{"compound": "Li2ZrS3", "space_group": "C2/m", "method": "r2SCAN + spin-orbit coupling", "SO split-off energy [eV]": 0.11, "spin-splitting energy ΔE (VB) [meV]": 0.00, "VB spin-splitting coefficient α [eV Å]": 0.00, "spin splitting Δ_CB [meV]": 0.00, "conduction-band spin-splitting coefficient α [eV Å]": 0.00}